{"formula": "Sr₈AsN₄", "sg": "C2/m", "xc": "r2SCAN+rVV10", "remark": "metallic, and in good metals electrons carry most of the heat", "ratio of bulk to shear moduli (K/G)": 2.18, "longitudinal acoustic velocity [km/s]": 3.88, "shear wave velocity [km/s]": 2.07, "average elastic wave velocity vm [km/s]": 2.31, "characteristic Debye temperature Θ [K]": 225, "minimum phonon thermal conductivity [W/mK]": 0.48}
{"formula": "V₂FeRuSb₂", "sg": "Pm", "xc": "r²SCAN", "remark": "metallic, and in good metals electrons carry most of the heat", "ratio of bulk to shear moduli (K/G)": 2.25, "longitudinal acoustic velocity [km/s]": 4.81, "shear wave velocity [km/s]": 2.54, "average elastic wave velocity vm [km/s]": 2.84, "characteristic Debye temperature Θ [K]": 327, "minimum phonon thermal conductivity [W/mK]": 0.82}
{"formula": "WNiRhIr", "sg": "I-4m2", "xc": "r²SCAN", "remark": "metallic, and in good metals electrons carry most of the heat", "ratio of bulk to shear moduli (K/G)": 2.17, "longitudinal acoustic velocity [km/s]": 5.57, "shear wave velocity [km/s]": 2.97, "average elastic wave velocity vm [km/s]": 3.32, "characteristic Debye temperature Θ [K]": 415, "minimum phonon thermal conductivity [W/mK]": 1.1}
{"formula": "BiNiIrO6", "sg": "P42nm", "xc": "r2SCAN+U", "ratio of bulk to shear moduli (K/G)": 2.19, "longitudinal acoustic velocity [km/s]": 5.59, "shear wave velocity [km/s]": 2.98, "average elastic wave velocity vm [km/s]": 3.33, "characteristic Debye temperature Θ [K]": 437, "minimum phonon thermal conductivity [W/mK]": 1.2}